DFT results

According to r²SCAN, ThH2Po (Pmmn) has an electron density-of-states effective mass of 1.3 m_0, a conduction-band effective DOS at 300 K of 3.5e+19 cm^-3, a spacing of the two lowest CBs of 0.36 eV, a hole effective mass mp* of 0.36 m_0, an effective hole mass for density of states calculations of 0.45 m_0 and an effective density of states for holes at T = 300 K of 7.5e+18 cm^-3.
At the r²SCAN level, K3Ag(SCN)4 (P2_1/c) shows an electron density-of-states effective mass of 1.3 m_0, a conduction-band effective DOS at 300 K of 3.6e+19 cm^-3, a spacing of the two lowest CBs of 0.01 eV, a hole effective mass mp* of 19 m_0, an effective hole mass for density of states calculations of 10 m_0 and an effective density of states for holes at T = 300 K of 8.3e+20 cm^-3.
According to r²SCAN, Na3WN3 (Cc) has an electron density-of-states effective mass of 0.88 m_0, a conduction-band effective DOS at 300 K of 2.1e+19 cm^-3, a spacing of the two lowest CBs of 0.65 eV, a hole effective mass mp* of 5.4 m_0, an effective hole mass for density of states calculations of 5.4 m_0 and an effective density of states for holes at T = 300 K of 3.2e+20 cm^-3.
According to r2SCAN+rVV10, Rb2Ba6Sb5HO (I4/mcm) has an electron density-of-states effective mass of 4.7 m_0, a conduction-band effective DOS at 300 K of 2.6e+20 cm^-3, a spacing of the two lowest CBs of 0.00 eV, a hole effective mass mp* of 0.67 m_0, an effective hole mass for density of states calculations of 1.6 m_0 and an effective density of states for holes at T = 300 K of 5.1e+19 cm^-3.